formula, symmetry, theory, remark, total magnetic moment [μB per formula unit]
C15 Fe2Zr, -, PBE+D3, -, 2.97
Ag4Hg4V3O12(AsO4), C2, DFT-r2SCAN, -, 0.00
AlCoTi2, "R3m, No. 160", DFT-r2SCAN, another spin order may be lower, 1.16
La8Bi5Sb, I-4, r2SCAN+rVV10, -, 4.77
Mn4TiZr, "F-43m, No. 216", LDA (VWN), -, 1.96
MnCoTe, "F-43m, No. 216", DFT-r2SCAN, -, 4.00
Pt3Cr, "I4/mmm, No. 139", DFT-r2SCAN, another spin order may be lower, 2.84
SrCu2BiF8, P-1, DFT-HSE06, another spin order may be lower, 1.00